Computed values

We ran PBE on neutral antisite Se on the Mo sublattice (Se(Mo)) in trigonal WMoSeTe₃ (space group P3m1) (24-atom cell) and found that its total magnetic moment per cell is 0.000 μB and its maximum local spin moment is 0.000 μB.
When La3SiCl3 (space group Pm-3m) is calculated with r²SCAN+rVV10, the mean atomic volume is 29.8 Å³ per atom.